First-principles data

* tetragonal In3Bi (space group I-42d, No. 122): r2SCAN+rVV10 unit cell volume 454.2 Å³, number of formula units Z 4, volume per atom 28.39 Å³
* Cs2VF2I4 (space group I4/mmm): r2SCAN unit cell volume (18 atoms) 733.1 Å³